With r2SCAN, we obtain for the 99Ru Mössbauer spectrum of orthorhombic Ti₃Ru₄Ge (Pmmm) a site-averaged isomer shift δIS (rel. to Ru metal) of -0.18 mm/s.
Calculations on the 99Ru Mössbauer spectrum of orthorhombic Hf₃Nb₃Ru₁₀B₄ (Amm2) with r2SCAN yield a site-averaged isomer shift δIS (rel. to Ru metal) of -0.13 mm/s.
With r2SCAN, we obtain for the 99Ru Mössbauer spectrum of Sc2ZrRu3Si3 (Amm2) a site-averaged isomer shift δIS (rel. to Ru metal) of -0.26 mm/s.